At the HSE level, Cu3AgTiTe4 (I222) shows a calculated E_g of 1.53 eV.

At the r²SCAN with HSE06 band edges level, the point defect F(O) in orthorhombic tellurium dioxide (TeO₂) (Fdd2) (remark: further charges may be stable) shows a trap level E_t − E_v (+/-) of 2.81 eV and a trap depth E_c − E_t (+/-) of 1.59 eV.

According to r²SCAN+rVV10, amorphous Si–K–P–Na–O (19.6 at.% Si, 11.8 at.% K, 5.9 at.% P, 2 at.% Na and 60.8 at.% O) (remark: a learned potential made the glass) has a minimum thermal conductivity at 300 K (Cahill-Pohl model) of 0.73 W/m·K, a high-temperature limit of the Cahill-Pohl minimum thermal conductivity of 0.78 W/m·K, a longitudinal wave velocity of 4.22 km/s and a shear wave velocity of 2.38 km/s.

According to GGA-PBEsol, anti-ThCr2Si2-type BiGd₂O₂ (-0.5% uniaxial strain along [001]) has a net magnetic moment μ of 2.79 μ_B/atom.

At the r²SCAN+rVV10 with HSE06 band edges level, an AlInP₂ (112) [zincblende (110)]/CaNb₂O₆ (100) stack shows a valence band offset E_v(film) − E_v(substrate) of 2.08 eV and a conduction band offset E_c(film) − E_c(substrate) of -1.01 eV.

At the GGA-PBEsol level, tetragonal ordered Cs₀.₅Rb₀.₅LiS (P4mm) shows a min. optical phonon freq. at Γ (imag. as negative) of 66.34 1/cm.

At the r²SCAN level, hexagonal scandium monoselenide (ScSe) (P6₃/mmc) shows a C11 of 134 GPa, a C12 of 41.0 GPa, a C13 of 72.4 GPa, a C33 of 158 GPa and a C44 of 75.5 GPa.

According to r²SCAN+rVV10 with HSE06 band edges, O on Cl's site in DyAl3Cl12 (P3112) (site 6c at 0.28 0.13 0.38, in the growth that favours it most) has an energy of formation for net charge +1 with the electron chemical potential at the VBM of 2.42 eV, an energy of formation for net charge 0 with the electron chemical potential at the VBM of 2.89 eV and an energy of formation for net charge -1 with the electron chemical potential at the VBM of 4.13 eV.

At the r²SCAN+rVV10 level, monoclinic La₂BC (C2/m) shows a C11 of 49.5 GPa, a C12 of 24.2 GPa, a C13 of 14.8 GPa, a C22 of 80.1 GPa, a C23 of 12.7 GPa and a C33 of 136 GPa.

According to r²SCAN, Nb3Mo7 (C2/m) has a Nb 4d PDOS at E_F (states/eV/Nb atom) of 0.32 and a Mo 4d PDOS at E_F (states/eV/Mo atom) of 0.42.

According to r²SCAN, trigonal Al₂Au₂MgLa (P3̄m1) has an ε_2^inter(0.5 eV) of 40, an ε_2^inter(0.75 eV) of 33, an ε_2^inter(1 eV) of 29, an ε_2^inter(1.25 eV) of 22, an ε_2^inter(1.5 eV) of 22 and an ε_2^inter(2 eV) of 13.

According to r²SCAN+rVV10, monoclinic PbTl₂K₂Cl₆ (C2/m) has a conduction-band effective mass of 0.66 mₑ.

According to MN12-L, rhombohedral AlCu₂Ca (R3̄m) has an average DOS within approximately ±0.2 eV of the Fermi level of 0.411 states/eV per atom and a mean magnitude of the group velocity on the Fermi surface of 7.580 10⁵ m/s.

At the G0W0 from r²SCAN level, rhombohedral H₃OHgF₃ (R3c) shows a calculated G0W0 band gap of 5.03 eV.

At the HSE level, tetragonal Pb₂Fe (P4₂/mnm) (remark: not the ground state; doubtful: the cell isn't fully relaxed) shows a net magnetic moment μ of 1.00 μ_B/atom.

At the r²SCAN level, orthorhombic CuRhYLa (Amm2) shows an ε_2^inter(3 eV) of 14 and an ε_2^inter(5 eV) of 6.5.

According to SCAN, cubic mercury pyroantimonate (Hg₂Sb₂O₇) (Fd3̄m) has a ΔE_f of -1.09 eV/atom.

According to r²SCAN, tetragonal Ga₂Pd₇La₃ (I4/mmm) has a principal EFG component V_zz at the Ga site of -3.45 ×10²¹ V/m², a Ga-site field-gradient asymmetry parameter of 0.00, a magnitude of C_Q(Ga) of 14.2 MHz and a highest-frequency Ga NQR line of 7.12 MHz.

According to r²SCAN, trigonal NpPtPbO₆ (P3̄1c) has a maximum sphere-projected spin moment of 1.07 Bohr magnetons.

At the r²SCAN level, monoclinic SnPd₄Mn (C2/m) shows a number of electrons in occupied 5p states per Sn atom of 2.7 and a centre of gravity of the occupied Sn 5p states with respect to the Fermi energy of -4.10 eV.

According to r²SCAN, tetragonal GaZn₂PN₄ (I4̄) (at 300 K) has a frequency ω at which the normalized cumulative κ_L reaches 50% of 79 1/cm and a frequency ω at which the normalized cumulative κ_L reaches 90% of 132 1/cm.

At the r²SCAN+rVV10 level, rhombohedral SnSbSe₃ (R3m) shows a C11 of 71.5 GPa, a C12 of 43.5 GPa, a C13 of 25.9 GPa, a C33 of 41.5 GPa, a C44 of 12.4 GPa and a C14 of -6.7 GPa.

At the r²SCAN level, orthorhombic AuTiB (Cmcm) shows a bulk modulus K of 199 GPa.

At the r²SCAN level, tetragonal IrNaK₂F₆ (I4/m) shows a volume per atom of 14.7 A^3/atom.